CaCuPtO4 (space group C2/c) / DFT-HSE06 / calculated band gap 2.8 eV
AlSnF<sub>5</sub> (space group Immm, #71) / DFT-r2SCAN / energy above hull 97 meV/atom / cohesive energy 4.75 eV/atom / density 3.85 g/cm³ / formation energy with spin-orbit coupling -3.139 eV/atom
CoTcO<sub>3</sub> (space group R-3, #148) / r2SCAN+U / formation energy -1.4 eV per atom
BaSr5S6 (space group C2/m), electrons / r2SCAN+SOC / highest power factor over relaxation time (300 K) 10 ×10¹⁰ W/(m K² s) / highest power factor over relaxation time (600 K) 28 ×10¹⁰ W/(m K² s) / highest power factor over relaxation time (900 K) 48 ×10¹⁰ W/(m K² s)
HAlSO<sub>5</sub> (space group C2/c, #15) / DFT-PBEsol / calculated band gap 5.8 eV
Y<sub>5</sub>ScMg<sub>4</sub> (space group P4/mmm, #123) / DFT-r2SCAN / elastic constant (C11) 63.1 GPa / elastic constant (C12) 29.3 GPa / elastic constant (C13) 39.5 GPa / elastic constant (C33) 55.1 GPa / elastic constant (C44) 46.8 GPa / elastic constant (C66) 37.2 GPa
NbCu (space group P4/mmm, #123) / PET-OMat-S (machine-learned potential) / shear modulus (Hill average) 40.83 GPa / Young's modulus (Hill average) 111.5 GPa / elastic constant C11 177.1 GPa / elastic constant C12 130.9 GPa / elastic constant C13 107.2 GPa / elastic constant C33 196.7 GPa
GaAsO<sub>4</sub> (01-12) [P3<sub>1</sub>21] on HfO<sub>2</sub> (110) [Pca2<sub>1</sub>] / r2SCAN+rVV10 / work of separation 1.45 J/m² / shortest distance across 1.76 Å / interface dipole 1.24 eV
vacancy-ordered double perovskite cesium hexabromotellurate / r2SCAN+rVV10 / mean Bader basin volume (Cs) 37.9 Å³ / mean Bader basin volume (Te) 19.3 Å³ / mean Bader basin volume (Br) 37.6 Å³
AgInS<sub>2</sub> (101) [I-42d] on an InSe (0001) [R3m] substrate / r2SCAN+rVV10 with HSE06 band edges / valence offset (film less substrate) -0.37 eV / conduction offset (film less substrate) -0.04 eV
SrLa<sub>4</sub>As<sub>5</sub> (space group Immm, #71) / r2SCAN+rVV10 / permittivity at 633 nm (ε1) 4.9 / permittivity at 633 nm (ε2) 6.1
Sr2V3O8 (space group C2/m) / r2SCAN+U / bulk over shear modulus 2.63 / longitudinal sound speed 6.32 km/s / transverse sound speed 3.18 km/s / mean sound speed 3.56 km/s / Debye temperature 450 K / minimum lattice thermal conductivity 1.3 W/(m K)